1. α′-Ga2S3 [Cc, monoclinic], (001) in-plane biaxial strain of +1.2%: HSE06 longest Ga–neighbour distance in the first coordination sphere 2.343 Å, out-of-plane strain normal to (001) -0.088 %
2. FeGaI6 [Cm, monoclinic], at p = 0.5 GPa: HSE06+D3 longest Ga–neighbour distance in the first coordination sphere 2.662 Å, volume strain εV -8.772 %
3. Cl2GaI2Y [P-1, triclinic], (001) in-plane biaxial strain of +2%: r2SCAN+rVV10 longest Ga–neighbour distance in the first coordination sphere 3.304 Å, out-of-plane strain normal to (001) -1.497 %